Computed values

Ag1 Cl6 Cs2 U1 (Fm-3m) was studied in r2SCAN+rVV10 (remark: the magnetic order is undecided), where its highest magnetic moment on any atom equals 2.68 μB, its μ_0M equals 0.11 T and its energy gain of the FM state over the most stable alternative spin configuration equals 0.0 meV per magnetic atom.
Within r2SCAN+D4, PtO(SO4) (P-1) is found to have a highest magnetic moment on any atom of 0.68 μB and a μ_0M of 0.00 T.
Cu1 Mn2 (I4/mmm) was studied in r2SCAN, where its highest magnetic moment on any atom equals 3.72 μB, its μ_0M equals 0.00 T, its magnitude of the spin polarisation P at the Fermi energy equals 0.0 % and its energy gain of the FM state over the most stable alternative spin configuration equals -328 meV per magnetic atom.
F6 Gd1 Li3 (P21/m) was studied in r2SCAN+rVV10 (remark: the magnetic order is undecided), where its highest magnetic moment on any atom equals 6.83 μB, its μ_0M equals 0.77 T and its energy gain of the FM state over the most stable alternative spin configuration equals 0.0 meV per magnetic atom.
C2 Eu1 Ru2 (Fddd) was studied in r2SCAN, where its highest magnetic moment on any atom equals 6.70 μB, its μ_0M equals 1.16 T, its magnitude of the spin polarisation P at the Fermi energy equals 42 % and its energy gain of the FM state over the most stable alternative spin configuration equals 5 meV per magnetic atom.
KNiSnO4 (P2) was studied in r2SCAN, where its highest magnetic moment on any atom equals 1.60 μB, its μ_0M equals 0.00 T and its energy gain of the FM state over the most stable alternative spin configuration equals -4 meV per magnetic atom.
Al1 Ga1 Gd1 (P-6m2) was studied in r2SCAN, where its highest magnetic moment on any atom equals 7.20 μB, its μ_0M equals 0.00 T, its magnitude of the spin polarisation P at the Fermi energy equals 0.0 % and its energy gain of the FM state over the most stable alternative spin configuration equals -13 meV per magnetic atom.
C2 Fe1 Li1 O6 (R-3) was studied in r2SCAN, where its highest magnetic moment on any atom equals 3.97 μB, its μ_0M equals 0.00 T and its energy gain of the FM state over the most stable alternative spin configuration equals -15 meV per magnetic atom.